According to HSE06, silver magnesium indium sulfide (AgMg2InS4) (space group No. 8) has a volume of the conventional unit cell of 379.2 Å³ and a number of atoms in the cell of 16.